Computed values

[DFT-r2SCAN] La3CoRu in P21/m, 99Ru Mössbauer spectroscopy: Ru isomer shift relative to Ru metal = 0.10 mm/s, Ru quadrupole coupling constant = 1.04 mm/s, main component Vzz of the EFG tensor at Ru = 13.4 ×10²¹ V/m², EFG asymmetry parameter η at the Ru site = 0.81
[DFT-r2SCAN] TiRuSb in Pnma, 99Ru Mössbauer spectroscopy: Ru isomer shift relative to Ru metal = -0.48 mm/s, Ru quadrupole coupling constant = -0.31 mm/s, main component Vzz of the EFG tensor at Ru = -4.06 ×10²¹ V/m², EFG asymmetry parameter η at the Ru site = 0.81